{"formula": "AlSc2N", "sg": "P63/mmc", "xc": "DFT (r2SCAN)", "reflectivity (450 nm) [%]": 46, "reflectivity (550 nm) [%]": 44, "reflectivity (633 nm) [%]": 42, "reflectivity (650 nm) [%]": 43}
{"formula": "Mg2HfPd8", "sg": "C2/m", "xc": "DFT (r2SCAN)", "reflectivity (450 nm) [%]": 56, "reflectivity (550 nm) [%]": 56, "reflectivity (633 nm) [%]": 57, "reflectivity (650 nm) [%]": 57}
{"formula": "NiGe2P3", "sg": "Imm2", "xc": "DFT (r2SCAN)", "reflectivity (450 nm) [%]": 46, "reflectivity (550 nm) [%]": 43, "reflectivity (633 nm) [%]": 39, "reflectivity (650 nm) [%]": 39}
{"formula": "Cu3S2", "sg": "Cm", "xc": "DFT (r2SCAN)", "reflectivity (450 nm) [%]": 16, "reflectivity (550 nm) [%]": 17, "reflectivity (633 nm) [%]": 10, "reflectivity (650 nm) [%]": 8}